Computed values

NbMo7 in P4/mmm, no. 123 | r2SCAN meta-GGA | plasma energy (a): 6.7 eV | plasma energy (c): 6.8 eV
CaGaN in P4/nmm | r2SCAN meta-GGA | plasma energy: 4.2 eV | root mean square Fermi speed: 0.88 ×10⁶ m/s | coupling weighted logarithmic mean phonon energy: 16 meV | coupling weighted root mean square phonon energy: 27 meV | lambda times mean square phonon energy: 210 meV² | phonon energy below which half of lambda lies: 13 meV
Rh3Tl2S2 in R-3m, no. 166 | PBEsol+SOC | plasma energy: 2.9 eV | root mean square Fermi speed: 0.28 ×10⁶ m/s | states of both spins at Fermi level: 0.72 per eV per atom | electron phonon coupling lambda: 0.76 | transport electron phonon coupling: 0.79 | phonon energy below which half of the transport coupling lies: 11 meV
Ca2IrPdZn in Imm2 | r2SCAN meta-GGA | plasma energy (a): 4.5 eV | plasma energy (b): 3.6 eV | plasma energy (c): 4.7 eV
Ti3S4 in P63/m | r2SCAN meta-GGA | plasma energy (a): 1.9 eV | plasma energy (c): 1.6 eV
ZrTi7N8 in Fm-3m, no. 225 | r2SCAN meta-GGA | plasma energy: 7.2 eV | root mean square Fermi speed: 0.69 ×10⁶ m/s | coupling weighted logarithmic mean phonon energy: 31 meV | coupling weighted root mean square phonon energy: 39 meV | lambda times mean square phonon energy: 1200 meV² | phonon energy below which half of lambda lies: 28 meV